Calculated properties

r2SCAN+rVV10 predicts that the La$_{2}$Hf$_{2}$O$_{7}$(110) [Fd$\bar{3}$m]/Rh(110) [Fm$\bar{3}$m] interface (remark: an idealized interface; this method failed its lab check) has an inverse interface capacitance with relaxed ions of 2.9 m²/F and an added equivalent oxide thickness with relaxed ions of 1.0 Å.